Simulation summary

(100)-oriented Y3Ni6Ga2 surface in Im-3m, top layer Y4Ni4, then 4 Ni | DFT-r2SCAN | WF 3.11 eV